First-principles data

r2SCAN+rVV10 shifted to the HSE06 gap gives AgHg<sub>2</sub>I [R3m, #160] a n<sub>o</sub>(589 nm) of 3.10 and a n (E ∥ c, λ = 589 nm) of 2.99. r2SCAN+rVV10 shifted to the HSE06 gap gives S<sub>4</sub>SnSr<sub>2</sub> [Cmmm, #65] a n<sub>a</sub>(589 nm) of 2.35, an index of refraction for b-polarized light (589 nm) of 2.40 and a n (E ∥ c, λ = 589 nm) of 2.41. r2SCAN+rVV10 shifted to the HSE06 gap gives CdCl<sub>3</sub>Na [R-3, #148] a n<sub>o</sub>(589 nm) of 1.77 and a n (E ∥ c, λ = 589 nm) of 1.75. r2SCAN+U shifted to the HSE06 gap predicts that O<sub>6</sub>TaV<sub>2</sub> [P1, #1] has a refractive index at 589 nm at 58° to the c axis of 2.26, a refractive index at 589 nm at 32° to the c axis of 2.41 and a 589 nm refractive index along an indicatrix axis inclined at 44° to a of 2.58.